Computed values

compound, space group, functional, average energy of a set of vacancies [eV]
AlGeMn6, "C2/m, #12", r²SCAN, 1.44
Nb2Si, "I4/mcm, #140", r²SCAN, 2.78
Cu7Ge, "Fm-3m, #225", LDA, 0.93
orthorhombic PtSi, Pnma, r²SCAN, 0.37
Be4Cu6ThY, "P6/mmm, #191", r²SCAN, 1.15
Fe3Ir13, "Im-3m, #229", r²SCAN, 1.96